Computed values

1. La3Si6N11 in P4bm, site: La1: r²SCAN+U, at the ground state's structure estimated depth of Ce³⁺'s 5d level below the conduction band 0.55 eV
2. CaYSiO3N in Pnma: PBEsol, at the ground state's structure estimated depth of Ce³⁺'s 5d level below the conduction band 0.55 eV